Simulation summary

crystal & method & remark & result \\
\hline
non-crystalline (B$_2$O$_3$)$_{0.527}$(CaO)$_{0.473}$ & r2SCAN+rVV10 & a learned potential made the glass; this method failed its lab check; its conductivities tend to be low & harmonic (Allen-Feldman) thermal conductivity at 600 K 0.887 W/(m·K) \\
non-crystalline (Al$_2$O$_3$)$_{0.535}$(P$_2$O$_5$)$_{0.219}$(SiO$_2$)$_{0.246}$ & r2SCAN+rVV10 & a learned potential made the glass; this method failed its lab check; its conductivities tend to be low & harmonic (Allen-Feldman) thermal conductivity at 100 K 0.450 W/(m·K); harmonic (Allen-Feldman) thermal conductivity at 150 K 0.653 W/(m·K); harmonic (Allen-Feldman) thermal conductivity at 200 K 0.800 W/(m·K); harmonic (Allen-Feldman) thermal conductivity at 250 K 0.908 W/(m·K); harmonic (Allen-Feldman) thermal conductivity at 400 K 1.10 W/(m·K); harmonic (Allen-Feldman) thermal conductivity at 500 K 1.16 W/(m·K) \\
non-crystalline Ge$_{15}$Sb$_{13}$Te$_{72}$ (at.%) & r2SCAN+rVV10 & a learned potential made the glass; this method failed its lab check; its conductivities tend to be low & harmonic (Allen-Feldman) thermal conductivity at 100 K 0.134 W/(m·K); harmonic (Allen-Feldman) thermal conductivity at 150 K 0.139 W/(m·K); harmonic (Allen-Feldman) thermal conductivity at 200 K 0.140 W/(m·K); harmonic (Allen-Feldman) thermal conductivity at 250 K 0.141 W/(m·K); harmonic (Allen-Feldman) thermal conductivity at 400 K 0.142 W/(m·K); harmonic (Allen-Feldman) thermal conductivity at 500 K 0.142 W/(m·K) \\
amorphous Sb35Ge7S50Se8 & r2SCAN+rVV10 & a learned potential made the glass; this method failed its lab check; its conductivities tend to be low & harmonic (Allen-Feldman) thermal conductivity at 100 K 0.147 W/(m·K); harmonic (Allen-Feldman) thermal conductivity at 150 K 0.162 W/(m·K); harmonic (Allen-Feldman) thermal conductivity at 200 K 0.169 W/(m·K); harmonic (Allen-Feldman) thermal conductivity at 250 K 0.173 W/(m·K); harmonic (Allen-Feldman) thermal conductivity at 400 K 0.178 W/(m·K); harmonic (Allen-Feldman) thermal conductivity at 500 K 0.180 W/(m·K) \\
amorphous Zr76La16Hf8 oxide & r2SCAN+rVV10 & a learned potential made the glass; this method failed its lab check; its conductivities tend to be low & harmonic (Allen-Feldman) thermal conductivity at 100 K 0.457 W/(m·K); harmonic (Allen-Feldman) thermal conductivity at 150 K 0.646 W/(m·K); harmonic (Allen-Feldman) thermal conductivity at 200 K 0.779 W/(m·K); harmonic (Allen-Feldman) thermal conductivity at 250 K 0.871 W/(m·K); harmonic (Allen-Feldman) thermal conductivity at 400 K 1.01 W/(m·K); harmonic (Allen-Feldman) thermal conductivity at 500 K 1.05 W/(m·K) \\
non-crystalline C$_{58}$H$_{42}$ (2.461 g/cm3) & r2SCAN+rVV10 & a learned potential made the glass; the glass is under strong stress; this method failed its lab check; its conductivities tend to be low & harmonic (Allen-Feldman) thermal conductivity at 600 K 2.39 W/(m·K) \\
amorphous Si76Mg24 oxide & r2SCAN+rVV10 & a learned potential made the glass; this method failed its lab check; its conductivities tend to be low & harmonic (Allen-Feldman) thermal conductivity at 100 K 0.460 W/(m·K); harmonic (Allen-Feldman) thermal conductivity at 150 K 0.649 W/(m·K); harmonic (Allen-Feldman) thermal conductivity at 200 K 0.780 W/(m·K); harmonic (Allen-Feldman) thermal conductivity at 250 K 0.873 W/(m·K); harmonic (Allen-Feldman) thermal conductivity at 400 K 1.03 W/(m·K); harmonic (Allen-Feldman) thermal conductivity at 500 K 1.09 W/(m·K) \\
non-crystalline Si$_5$B$_{20}$C$_{75}$ (at.%, 2.945 g/cm3) & r2SCAN+rVV10 & a learned potential made the glass; this method failed its lab check; its conductivities tend to be low & harmonic (Allen-Feldman) thermal conductivity at 100 K 0.440 W/(m·K); harmonic (Allen-Feldman) thermal conductivity at 150 K 0.823 W/(m·K); harmonic (Allen-Feldman) thermal conductivity at 200 K 1.20 W/(m·K); harmonic (Allen-Feldman) thermal conductivity at 250 K 1.54 W/(m·K); harmonic (Allen-Feldman) thermal conductivity at 400 K 2.24 W/(m·K); harmonic (Allen-Feldman) thermal conductivity at 500 K 2.50 W/(m·K) \\
amorphous Ge50Sb10Sn5Te35 & r2SCAN+rVV10 & a learned potential made the glass; this method failed its lab check; its conductivities tend to be low & harmonic (Allen-Feldman) thermal conductivity at 600 K 0.179 W/(m·K) \\
non-crystalline (La$_2$O$_3$)$_{0.156}$(TeO$_2$)$_{0.844}$ & r2SCAN+rVV10 & a learned potential made the glass; this method failed its lab check; its conductivities tend to be low & harmonic (Allen-Feldman) thermal conductivity at 600 K 0.538 W/(m·K) \\
amorphous Si69Al20Zr11 oxynitride with 31% N & r2SCAN+rVV10 & a learned potential made the glass; this method failed its lab check; its conductivities tend to be low & harmonic (Allen-Feldman) thermal conductivity at 600 K 1.25 W/(m·K) \\
non-crystalline Si$_{0.76}$Al$_{0.24}$O$_{0.629}$N$_{0.834}$ & r2SCAN+rVV10 & a learned potential made the glass; this method failed its lab check; its conductivities tend to be low & harmonic (Allen-Feldman) thermal conductivity at 600 K 1.56 W/(m·K) \\
amorphous Al80Zr20 oxide & r2SCAN+rVV10 & a learned potential made the glass; this method failed its lab check; its conductivities tend to be low & harmonic (Allen-Feldman) thermal conductivity at 100 K 0.514 W/(m·K); harmonic (Allen-Feldman) thermal conductivity at 150 K 0.805 W/(m·K); harmonic (Allen-Feldman) thermal conductivity at 200 K 1.03 W/(m·K); harmonic (Allen-Feldman) thermal conductivity at 250 K 1.20 W/(m·K); harmonic (Allen-Feldman) thermal conductivity at 400 K 1.48 W/(m·K); harmonic (Allen-Feldman) thermal conductivity at 500 K 1.57 W/(m·K) \\
amorphous Hf76Sc14Ta10 oxide & r2SCAN+rVV10 & a learned potential made the glass; this method failed its lab check; its conductivities tend to be low & harmonic (Allen-Feldman) thermal conductivity at 600 K 1.02 W/(m·K) \\
non-crystalline (Ta$_2$O$_5$)$_{0.42}$(La$_2$O$_3$)$_{0.261}$(HfO$_2$)$_{0.319}$ & r2SCAN+rVV10 & a learned potential made the glass; this method failed its lab check; its conductivities tend to be low & harmonic (Allen-Feldman) thermal conductivity at 100 K 0.367 W/(m·K); harmonic (Allen-Feldman) thermal conductivity at 150 K 0.487 W/(m·K); harmonic (Allen-Feldman) thermal conductivity at 200 K 0.575 W/(m·K); harmonic (Allen-Feldman) thermal conductivity at 250 K 0.640 W/(m·K); harmonic (Allen-Feldman) thermal conductivity at 400 K 0.747 W/(m·K); harmonic (Allen-Feldman) thermal conductivity at 500 K 0.781 W/(m·K) \\
non-crystalline Si$_{0.78}$Mg$_{0.22}$O$_{0.282}$N$_{0.999}$ & r2SCAN+rVV10 & a learned potential made the glass; this method failed its lab check; its conductivities tend to be low & harmonic (Allen-Feldman) thermal conductivity at 100 K 0.487 W/(m·K); harmonic (Allen-Feldman) thermal conductivity at 150 K 0.779 W/(m·K); harmonic (Allen-Feldman) thermal conductivity at 200 K 1.00 W/(m·K); harmonic (Allen-Feldman) thermal conductivity at 250 K 1.17 W/(m·K); harmonic (Allen-Feldman) thermal conductivity at 400 K 1.45 W/(m·K); harmonic (Allen-Feldman) thermal conductivity at 500 K 1.55 W/(m·K) \\